Within r²SCAN+U+rVV10 shifted to the HSE06 gap, Sn3VBr8 in R-3m is found to have a static index of refraction (electronic only) of 2.22, a high-frequency dielectric constant of 4.95, a refractive index n (λ = 589 nm) of 2.35, a long-wavelength birefringence of 0.103, a birefringence (λ = 589 nm) of 0.115 and an energy at which direct absorption first reaches 1 per micrometre of 3.08 eV. Within r²SCAN+rVV10 shifted to the HSE06 gap, C18H48Si4Sn in R3 is found to have a static index of refraction (electronic only) of 1.68, a high-frequency dielectric constant of 2.82, a refractive index n (λ = 589 nm) of 1.71, a long-wavelength birefringence of 0.003, a birefringence (λ = 589 nm) of 0.004 and a V-number of 32.